DFT-r2SCAN run on (11-20)-oriented trigonal VMo2CrN4 surface (space group P3m1), 4.2 Å thick finished: mean NN distance = 1.953 Å, extent of the slab's atomic coordinates along the surface normal = 2.767 Å, shortest nearest-neighbor distance = 1.827 Å
DFT-r2SCAN run on Sc2C (space group Pnnm) finished: Sc 3d orbital occupancy per atom = 1.7, Sc 3d-band center vs. EF (occupied states) = -1.76 eV, C 2p orbital occupancy per atom = 3.6, C 2p-band center vs. EF (occupied states) = -2.44 eV